## Cu2GaBSe4 [I-4]
r²SCAN results
static dielectric constant: 10.9